crystal	space group	functional	QP energy gap at the vertex-corrected QSGW level [eV]	E<sub>g</sub>^dir (QSGW + vertex) [eV]
In<sub>2</sub>GeSe<sub>4</sub>	C2/m, No. 12	QSGW with the vertex	0.72	1.05